Calculated properties

compound & space group & case & method & remark & result \\
\hline
RbErSbF7 & Cmcm & gap: G0W0 & the Bethe-Salpeter equation (on r²SCAN's bands) & - & Bethe-Salpeter binding energy E$_b$ of the first singlet exciton 1.703 eV; energy of the first bright exciton relative to the lowest singlet exciton 0.000 meV; energy spacing from the lowest singlet exciton (S$_1$) to the first nondark one 0.000 meV; total oscillator strength of the lowest bright exciton 2.53 per nm³; oscillator strength f of the lowest-energy bright exciton, maximized over light polarization 7.6 per nm³; energy of the lowest singlet exciton relative to the lowest triplet 1391.7 meV \\
FeP$_4$O$_{12}$ & C2/c & - & r²SCAN+U & - & largest sphere-integrated spin magnetic moment 4.09 Bohr magnetons \\
FrVCl$_3$ & P6$_3$/mmc & - & r²SCAN+U+rVV10 & - & E_above_hull 0.0 meV atom⁻¹; volumetric mass density 4.55 g cm⁻³; formation energy E$_f$ calculated with spin–orbit coupling (SOC) -1.955 eV atom⁻¹ \\
FePd3Pt4 & I4/mmm & (114) surface, ending in FePd3Pt4 over FePd3Pt4 & r2SCAN & - & workfunction 5.29 eV \\
BaCaZn$_2$ & R3m & - & r2SCAN & doubtful: the k-mesh, or the interpolation on it, may be too coarse & a 4.476 Å; c-axis length 23.27 Å \\
YMgFe & C2/m & - & r2SCAN & - & Fermi-level density of states 0.70 per eV per atom \\
Ca3AlN3 & P63/m & - & r2SCAN & - & average QTAIM atomic volume of Ca 13.5 Å³; average QTAIM atomic volume of Al 6.2 Å³; average QTAIM atomic volume of N 21.8 Å³ \\
Mg$_2$WIr$_5$B$_2$ & P4/mbm & - & r2SCAN & - & V/N 13.4 Å^3/atom \\
SrPdInGa & R3m & - & r2SCAN & - & visible light transmission (VLT) through a 10 nm film 46 %; energy width ΔE of the hyperbolic window 0.00 eV; average interband ε₂ between 800 and 2500 nm 20 \\
Sc$_3$Rh$_5$Si$_2$ & P4/mbm & - & r2SCAN & - & reflectance at 450 nm 42 %; reflectance at 550 nm 42 %; reflectance at 633 nm 52 %; reflectance at 650 nm 54 % \\
K$_2$Cu$_2$Cl$_5$ & Ima2 & - & r²SCAN+U+rVV10 & - & mean atoms-in-molecules (AIM) charge on K 0.87 e; mean atoms-in-molecules (AIM) charge on Cu 0.82 e; mean atoms-in-molecules (AIM) charge on Cl -0.67 e \\
MgCdZnS$_3$ (10$\bar{1}$0) & P6$_3$mc & 10.3 Å slab & HSE06 & - & surface energy γ 0.73 J m⁻² \\
Rb$_2$BaPu$_2$O$_7$ & I4/mmm & - & HSE06 & - & computed band gap 2.50 eV \\
Y$_5$Al & Cmmm & - & r2SCAN & - & EFG V$_{zz}$ (Al) -0.58 ×10²¹ V/m²; electric field gradient asymmetry η at the aluminum nucleus 0.35; magnitude of the Al quadrupole coupling constant 2.04 MHz; highest NQR transition frequency for Al 0.599 MHz \\
SrAg$_2$CrF$_8$ & P2/m & - & r²SCAN+U & has imaginary modes; may be too low, without LO-TO splitting & maximum phonon wavenumber 545 1/cm \\
ScHf4TaGe4 & P4/m & - & r2SCAN & - & rigidity modulus 89.5 GPa; Young's modulus of elasticity 222 GPa; ν 0.24; volumetric mass density 11.1 g cm⁻³; bulk modulus −V(∂P/∂V) 142 GPa; universal anisotropy index A^U 0.19 \\
monolayer SnO on ZrSiSe & - & - & r²SCAN+rVV10 with HSE06 band edges & this method failed a lab check: a barrier's change between two contacts, against spectra & electron injection barrier 2.26 eV; hole injection barrier 1.729 eV \\
Ba2Au3InGe4 & P-4m2 & - & r2SCAN & - & N(E$_F$) with SOC 0.32 per eV per atom \\
MgVZn$_6$ & P4/mmm & - & r2SCAN & - & V 3d PDOS per atom integrated over occupied states 4.3; E$_F$-referenced center of mass of the occupied V 3d partial DOS -1.38 eV; Zn 3d PDOS per atom integrated over occupied states 10; E$_F$-referenced center of mass of the occupied Zn 3d partial DOS -7.59 eV \\
LaMg$_6$Ge$_2$ & P4/mmm & - & r2SCAN & - & elastic tensor component C$_{11}$ 99.6 GPa; elastic tensor component C$_{12}$ 32.8 GPa; elastic tensor component C$_{13}$ 29.4 GPa; elastic tensor component C$_{33}$ 89.6 GPa; elastic tensor component C$_{44}$ 33.7 GPa; elastic tensor component C$_{66}$ 47.7 GPa \\
Ba5Si2N6 & P212121 & interstitial Ba & HSE06 & further charges may be stable & (+2/+1) charge transition level above the VBM 1.97 eV; (+2/+1) charge transition level below the CBM 0.50 eV; (+1/0) charge transition level above the VBM 2.32 eV; (+1/0) charge transition level below the CBM 0.16 eV \\
Pca21 HfO2(100) on I4/mmm WSi2(001) & - & - & r²SCAN+rVV10 & an idealized interface; this method failed its lab check & inverse interfacial capacitance density at fixed ionic positions 0.4 m²/F; interface contribution to EOT (frozen ions) 0.1 Å \\
NaInSe$_2$ & R$\bar{3}$m & temp. 300 K & r2SCAN & - & cubic-to-harmonic force ratio in percent at classical thermal displacements 25; Γ$_{4ph}$ as a percentage of Γ$_{total}$ for heat-carrying phonons 13; percentage contribution of tunneling to thermal conductivity 9 \\
BiHfSe & P3m1 & - & r²SCAN+rVV10 & - & imaginary part of the dielectric constant due to interband transitions at 3 eV 8.7; imaginary part of the dielectric constant due to interband transitions at 5 eV 6.3 \\
AgCu$_2$PSe$_4$ & I$\bar{4}$2m & - & r2SCAN & - & Ag phonon band center 72 1/cm; Cu phonon band center 114 1/cm; P phonon band center 326 1/cm; Se phonon band center 150 1/cm \\
NdAg₂Ge₂ & I4/mmm & - & r2SCAN & - & imaginary part of the dielectric constant due to interband transitions at 3 eV 12; imaginary part of the dielectric constant due to interband transitions at 5 eV 9.4 \\
Sr$_2$Mg$_2$SeS$_3$ & Pmm2 & - & PBEsol & - & m$_e$* 0.47 m₀ \\
AgCu$_5$ & P$\bar{6}$2m & - & PBEsol & - & lowest ω$_{opt}$(Γ) (< 0 if imaginary) 103.3 1/cm; phonon-limited basal-plane resistivity at 300 K 2.772 uOhm cm; c-axis electron-phonon resistivity at 300 K 2.600 uOhm cm; λ$_e$-ph 0.177; electronic mean free path at T = 300 K 28.49 nm \\
O3-LiCrO$_2$ & - & - & HSE06 & - & computed direct band gap 5.04 eV; volumetric mass density 4.35 g cm⁻³; decomposition energy (negative if stable) -145 meV atom⁻¹ \\
C$_4$H$_4$N$_6$O$_4$ & P2$_1$/c & - & r²SCAN+rVV10 shifted to the HSE06 gap & - & long-wavelength refractive index 2.05; high-frequency dielectric constant 4.22; index of refraction at 589 nm 2.33; Δn (long-wavelength limit) 0.981; double refraction for 589 nm light 1.467; optical absorption edge at 1 μm⁻¹ (direct transitions only) 2.63 eV \\
La$_3$SbN$_2$ & Pmmn & hole transport & r²SCAN + SOC & The undoped crystal's own electrons and holes change the coefficient by 10 μV/K or more up to 10¹⁸ per cm³ at 300 K, up to 10¹⁹ at 600 K and up to 10²⁰ at 900 K, and the second set's often at heavier doping and lower temperature too. Those values hang on the gap, and on giving electrons and holes the same relaxation time. r2SCAN usually makes a gap too narrow. HSE06 gives these bands a gap of 0.25 eV & (PF/τ)_max (300 K) 6.7 ×10¹⁰ W/(m K² s); (PF/τ)_max (600 K) 16 ×10¹⁰ W/(m K² s); (PF/τ)_max (900 K) 22 ×10¹⁰ W/(m K² s) \\
CdSnAsP & R3m & - & r²SCAN + SOC & The undoped crystal's own electrons and holes change the coefficient by 10 μV/K or more up to 10²⁰ per cm³ at 300 K, up to 10²⁰ at 600 K and up to 10²⁰ at 900 K, and the second set's often at heavier doping and lower temperature too. Those values, of which some even have their sign reversed, hang on the overlap, and on giving electrons and holes the same relaxation time. r2SCAN can close a real gap. HSE06 gives these bands a gap of 0.05 eV & relaxation-time-normalized electrical conductivity of the undoped crystal at 300 K 3.6 ×10¹⁸ per Ω m s; relaxation-time-normalized electrical conductivity of the undoped crystal at 600 K 7.9 ×10¹⁸ per Ω m s; relaxation-time-normalized electrical conductivity of the undoped crystal at 900 K 13 ×10¹⁸ per Ω m s \\